DFT results

| crystal | space group | system | method | density [g/cm^3] | atomisation energy per atom [eV/atom] |
|---|---|---|---|---|---|
| Li4Al2Ti5Nb4O25 | P1 | no spin | r2SCAN | 3.90 | 6.32 |